[r2SCAN+rVV10] AlAsO4 [I-4]: ρ = 2.92 g/cm³, decomposition energy ΔEd (compound minus competing phases) = 62 meV/atom, cohesive energy of the solid = 5.21 eV/atom; vs experimental value: AlAsO4 (trigonal, P3121): density 3.36 g/cm³ (293 K, X-ray density)
[GGA-PBEsol] SnCoIrMn [F-43m], +2% [110] uniaxial strain: ρ = 12.30 g/cm³, average distance from each atom to its closest neighbor = 2.632 angstrom, minimum first-shell coordination distance d_min of Mn = 2.629 angstrom, first-shell Mn bond distance (max.) = 2.674 angstrom, average Poisson strain = -0.658 %
[r2SCAN+rVV10] amorphous In2O3-HfO2-SnO2 (molar ratio 44.9:43.5:11.6) (remark: a learned potential made the glass): mass density = 7.60 g/cm³
[r2SCAN+rVV10] amorphous Zr0.68La0.32O1.14N0.47 (remark: a learned potential made the glass): mass density = 5.710 g/cm³, elastic modulus = 114.950 GPa, avg. CN of cations = 6.074, mean bond distance = 2.266 angstrom, formation energy E_f = -3.060 eV/atom
[r2SCAN meta-GGA] Ga4Pb2SiO10 [Fdd2]: ρ = 5.25 g/cm³, decomposition energy ΔEd (compound minus competing phases) = 64 meV/atom, cohesive energy of the solid = 4.96 eV/atom
[r2SCAN meta-GGA] CoNdC2 [Cc]: ρ = 7.31 g/cm³, decomposition energy ΔEd (compound minus competing phases) = -90 meV/atom, total density of states (TDOS) at EF = 0.15 per eV per atom
[r2SCAN meta-GGA] CaCdBe(SO4)F4 [Pmma]: ρ = 3.52 g/cm³, decomposition energy ΔEd (compound minus competing phases) = 40 meV/atom, cohesive energy of the solid = 4.72 eV/atom
[r2SCAN meta-GGA] PuB2 [P6/mmm]: ρ = 12.48 g/cm³, decomposition energy ΔEd (compound minus competing phases) = 26 meV/atom, cohesive energy of the solid = 5.69 eV/atom, total density of states (TDOS) at EF = 0.77 per eV per atom; vs experimental value: density 12.67 g/cm³ (hexagonal, theoretical density)
[r2SCAN meta-GGA] Zr2Hf3Si4 [P4_12_12]: ρ = 8.53 g/cm³, decomposition energy ΔEd (compound minus competing phases) = -14 meV/atom, cohesive energy of the solid = 6.38 eV/atom, total density of states (TDOS) at EF = 0.53 per eV per atom
[r2SCAN+rVV10] Sr3TaAs3O [Pnma]: ρ = 5.15 g/cm³, decomposition energy ΔEd (compound minus competing phases) = -66 meV/atom, cohesive energy of the solid = 4.97 eV/atom
[r2SCAN+rVV10] amorphous Si0.91Mg0.09O1.54N0.25 (remark: a learned potential made the glass): mass density = 2.331 g/cm³, elastic modulus = 76.826 GPa, avg. CN of cations = 3.986, mean bond distance = 1.675 angstrom, formation energy E_f = -2.639 eV/atom
[r2SCAN meta-GGA] Ru2IrO6 [P21/c]: ρ = 8.60 g/cm³, cohesive energy of the solid = 5.20 eV/atom, total density of states (TDOS) at EF = 0.415 per eV per atom
[vdW-DF3-opt2] Mg2Ca2N [R-3m]: ρ = 2.02 g/cm³, decomposition energy ΔEd (compound minus competing phases) = 53 meV/atom, total density of states (TDOS) at EF = 0.32 per eV per atom
[r2SCAN meta-GGA] amorphous W68Al14B12Zr6 (remark: a learned potential made the glass): mass density = 14.7 g/cm³
[r2SCAN meta-GGA] TlLiGe7 [P-43m]: ρ = 5.77 g/cm³, decomposition energy ΔEd (compound minus competing phases) = 146 meV/atom, cohesive energy of the solid = 3.35 eV/atom, total density of states (TDOS) at EF = 0.08 per eV per atom
[r2SCAN+rVV10] Nb5Se2 [I4/mmm]: ρ = 7.83 g/cm³
[r2SCAN meta-GGA] perovskite SrTaO2N [I4/mcm]: ρ = 8.07 g/cm³, decomposition energy ΔEd (compound minus competing phases) = 48 meV/atom, cohesive energy of the solid = 6.67 eV/atom
[r2SCAN meta-GGA] AlZn4Cu3 [C2/m]: ρ = 7.70 g/cm³
[r2SCAN+rVV10] amorphous Te49Ge37Sb14 (remark: a learned potential made the glass): mass density = 5.61 g/cm³
[r2SCAN meta-GGA] Cu2ZnSnSe2S2 [Cmm2]: ρ = 5.173 g/cm³, average distance from each atom to its closest neighbor = 2.353 angstrom, unit cell dimension a = 7.795 angstrom, cell length b = 7.880 angstrom, cell parameter along the c axis = 5.573 angstrom, mean S–neighbor distance (4 nearest neighbors) = 2.350 angstrom
[r2SCAN meta-GGA] ordered Ba0.5Ca0.5ZnGe [P-3m1], spin polarisation off: ρ = 5.15 g/cm³, cohesive energy of the solid = 3.08 eV/atom, total density of states (TDOS) at EF = 0.153 per eV per atom
[r2SCAN meta-GGA] Ni6Sc2Si [C2/m]: ρ = 6.76 g/cm³, decomposition energy ΔEd (compound minus competing phases) = 37 meV/atom, cohesive energy of the solid = 5.02 eV/atom, total density of states (TDOS) at EF = 0.48 per eV per atom
[r2SCAN+D3(BJ)] PdTeSe [P-3m1], superlattice, 2/2 stacking: ρ = 7.840 g/cm³, average distance from each atom to its closest neighbor = 2.606 angstrom, unit cell dimension a = 3.912 angstrom, cell parameter along the c axis = 10.00 angstrom, mean Te–neighbor distance (3 nearest neighbors) = 2.650 angstrom, mean Se–neighbor distance (3 nearest neighbors) = 2.584 angstrom
[r2SCAN meta-GGA] VRhO4 [Cmcm]: ρ = 5.02 g/cm³, decomposition energy ΔEd (compound minus competing phases) = -39 meV/atom, cohesive energy of the solid = 5.44 eV/atom
[r2SCAN meta-GGA] Zn11Mn3 [Immm]: ρ = 7.14 g/cm³, decomposition energy ΔEd (compound minus competing phases) = 55 meV/atom, cohesive energy of the solid = 1.87 eV/atom, total density of states (TDOS) at EF = 0.30 per eV per atom
[r2SCAN+rVV10] MOF-76 (C9H3DyO6): ρ = 1.69 g/cm³
[r2SCAN+rVV10] Pd3Te2 [Pnn2]: ρ = 8.93 g/cm³, cohesive energy of the solid = 3.99 eV/atom, total density of states (TDOS) at EF = 0.361 per eV per atom; vs experimental value: Pd3Te2 (Rh3Te2 type, Cmcm): density 9.87 g/cm³ (X-ray density, X-ray diffraction)
[r2SCAN meta-GGA] AlNi2O4 [Fd-3m]: ρ = 5.23 g/cm³, decomposition energy ΔEd (compound minus competing phases) = 57 meV/atom, cohesive energy of the solid = 5.33 eV/atom, total density of states (TDOS) at EF = 0.52 per eV per atom
[GGA-PBEsol] Heusler Co2MnSi, (001) in-plane biaxial strain of -0.8%: ρ = 7.817 g/cm³, average distance from each atom to its closest neighbor = 2.402 angstrom, minimum first-shell coordination distance d_min of Si = 2.402 angstrom, first-shell Si bond distance (max.) = 2.402 angstrom, out-of-plane strain normal to (001) = 0.939 %
[r2SCAN meta-GGA] LaCmAu2 [P21/m]: ρ = 12.28 g/cm³, decomposition energy ΔEd (compound minus competing phases) = 17 meV/atom, cohesive energy of the solid = 4.48 eV/atom, total density of states (TDOS) at EF = 0.71 per eV per atom
[r2SCAN+rVV10] Y3Si2 [P4/mbm]: ρ = 4.53 g/cm³, decomposition energy ΔEd (compound minus competing phases) = 28 meV/atom, cohesive energy of the solid = 5.33 eV/atom, total density of states (TDOS) at EF = 0.50 per eV per atom
[r2SCAN meta-GGA] HfMg4S6 [C2/m]: ρ = 3.69 g/cm³, decomposition energy ΔEd (compound minus competing phases) = 32 meV/atom, cohesive energy of the solid = 4.49 eV/atom